Calculated properties

AlFe3Ga (R-3m, rhombohedral) was studied in DFT-PBEsol, where its unit cell volume (hexagonal axes, Z = 6) equals 387.7 Å³.

Ba3Bi4Sc2 (C2/m, monoclinic) was studied in DFT-HSE06, where its volume of the conventional unit cell (18 atoms) equals 711.8 Å³.

Within DFT-r2SCAN, Nb2W3 (I4/mmm, tetragonal) is found to have a volume of the unit cell of 166.4 Å³ and a number of atoms in the cell of 10.

Within DFT-PBEsol, BeAu2SiSe4 (I-42m) is found to have a cell volume V (16 atoms) of 347.9 Å³.

Within DFT-r2SCAN, B4InNP4 (R3m, rhombohedral) is found to have a unit-cell volume (hexagonal axes) of 376.4 Å³ and a number of atoms in the cell of 30.

AuRhS2 (R3m, rhombohedral) was studied in r2SCAN+rVV10, where its cell volume V (hexagonal axes, Z = 3) equals 212.8 Å³.

anti-Ruddlesden-Popper Ca4OP2 was studied in r2SCANh, where its unit cell volume equals 302.1 Å³ and its number of formula units Z equals 2.

GeSi5V3 (C2, monoclinic) was studied in DFT-r2SCAN, where its unit cell volume equals 230.5 Å³, its number of atoms in the cell equals 18 and its volume per atom equals 12.80 Å³.

AgCoLa2 (P4/mmm, tetragonal) was studied in DFT-PBEsol, where its unit-cell volume equals 91.85 Å³ and its number of atoms in the cell equals 4.

Mg3VO4 (Cmmm) was studied in DFT-HSE06, where its cell volume equals 151.2 Å³ and its number of atoms in the cell equals 16.

Within DFT-PBEsol, SnGe4 (R-3m) is found to have a cell volume V (hexagonal axes) of 753.1 Å³ and a number of formula units Z of 6.

CN3Ta2W2 (Pmm2, orthorhombic) was studied in MACE-MPA-0 (machine-learned potential), where its conventional cell volume equals 84.31 Å³ and its number of formula units Z equals 1.

Within DFT-PBEsol, PtGe (Imm2) is found to have a cell volume V of 298.4 Å³ and a number of formula units Z of 8.

Within DFT-r2SCAN, Sc2SSe2 (Immm) is found to have a volume of the unit cell of 232.7 Å³, a number of atoms in the cell of 10 and a volume per atom of 23.27 Å³.

C6H18B3Cl6N3Si3 (R3c, rhombohedral) was studied in r2SCAN+D3(BJ), where its cell volume (hexagonal axes, Z = 6) equals 2977 Å³.

KO6ScSn2 (Amm2, orthorhombic) was studied in MACE-MPA-0 (machine-learned potential), where its unit cell volume (Z = 2) equals 277.1 Å³ and its volume per atom equals 13.85 Å³.

AgPt2S3 (P-3m1, trigonal) was studied in DFT-HSE06, where its cell volume V (12 atoms) equals 228.2 Å³ and its volume per atom equals 19.02 Å³.

Cs2AgCrCl6 (Fm-3m) was studied in r2SCAN+U+rVV10, where its unit cell volume (Z = 4) equals 1045 Å³.

Within MACE-MPA-0 (machine-learned potential), KSe4SiY (P21, monoclinic) is found to have a unit cell volume (14 atoms) of 408.7 Å³.

Within DFT-PBE, ordered GaSb0.25As0.75 (R3m, rhombohedral) is found to have a unit cell volume (hexagonal axes) of 607.9 Å³ and a number of atoms in the cell of 24.

Within DFT-r2SCAN, As3Ba2Zn2 (C2/m, monoclinic) is found to have a unit cell volume of 745.9 Å³ and a number of atoms in the cell of 28.

Within DFT-r2SCAN, Al2N3Ti (P-3m1, trigonal) is found to have a unit-cell volume of 52.14 Å³ and a number of formula units Z of 1.

Ti5AuSb3 (P63/mcm) was studied in DFT-r2SCAN, where its cell volume (18 atoms) equals 330.1 Å³.

beta-Al9Mn3Si was studied in DFT-r2SCAN, where its cell volume (Z = 2) equals 370.2 Å³.